Calculated properties

r2SCAN+rVV10 predicts that recoil-free γ-ray resonance absorption by gadolinium-155 in Cu1 Gd1 Se2 Sr1 Te1 (#63) has an isomer shift δ at the Gd site referred to a source embedded in SmPd3 of 0.56 mm/s, a quadrupole coupling eQV_zz at the Gd site of 1.54 mm/s, an electric field gradient (EFG) Vzz at gadolinium nuclei of 3.51 ×10²¹ V/m² and an electric field gradient asymmetry η at the gadolinium nucleus of 0.86. r2SCAN+rVV10 predicts that the 2D heterostructure SnS2/PtSSe has a binding energy per unit area of 13.33 meV/Å², an interfacial distance of 3.485 Å and an interface dipole Δ of -0.036 eV. r2SCAN meta-GGA predicts that the (110) surface plane of Fe1 Ir3 (#221) (half a layer of Ir termination above FeIr) has an electron work function of 4.84 eV. r2SCAN meta-GGA predicts that C1 V2 (#60) (pressure: 10 GPa) has a DOS near EF (about ±0.4 eV) of 0.555 states/eV per atom. r2SCAN+rVV10 gives C4H6HgN8S2 (P21/c) an E_f of 0.12 eV atom⁻¹. r2SCAN+rVV10 predicts that Ca2 Ge1 S4 (#62) has a max. phonon frequency of 439 cm^-1, a frequency of the uppermost LO branch as q → 0 of 439 cm^-1, a DOS-weighted average phonon frequency ωav of 215 cm^-1, a Debye temp. (from avg. phonon frequency) of 413 K, a largest phonon band gap of 51 cm^-1 and an energy of zero-point lattice vibrations of 40.1 meV per atom. r2SCAN with HSE06 band edges predicts that an In-on-Sc antisite defect in F4 In1 Sc1 (#15) (in the growth regime where the defect forms most readily) (remark: further charges may be stable) has a formation energy with the Fermi level at midgap of -0.03 eV. r2SCAN+D3(BJ) predicts that Ga1 In1 Te3 (#36) (+4.5% uniaxial strain parallel to [100]) has an average volume per atom of 32.6 Å³/atom. r2SCAN+rVV10 with HSE06 band edges gives a FeNi3(111) contact on AlTaO4(010) (remark: this method failed a lab check: a barrier's change between two metals on one substrate) a Schottky barrier to the conduction band of 1.32 eV and a Schottky barrier to the valence band of 3.66 eV. r2SCAN meta-GGA gives zinc titanium nitride (ZnTiN2) (#129) a calculated minimum direct band gap of 1.15 eV. r2SCAN meta-GGA predicts that Hf5In (Cmmm) has a DOS at EF with SOC of 1.12 per eV per atom. r2SCAN meta-GGA gives Au1 Ba2 Ge1 Si2 (#69) a DOS at EF with SOC of 0.16 per eV per atom. r2SCAN meta-GGA predicts that Al10 O16 Zn1 (#160) has an electron eff. mass (ab plane) of 0.41 m₀ and an electron m* (∥ c) of 0.43 m₀. DFT (PBEsol) gives Ca2 Hf3 O8 (#12) (sheared by +2.25% between the [100] and [010] axes) (remark: without LO-TO splitting) a maximum zone-center phonon frequency (no LO-TO splitting) of 648 cm^-1. OFR2 predicts that Co2 Ni1 Pt1 (#123) has a calculated Eg of 0.00 eV. r2SCAN meta-GGA predicts that the (110) surface plane of zirconium germanate (ZrGeO4) (#141) (2 O termination above ZrGe) has a calculated surface electronic gap of 4.46 eV.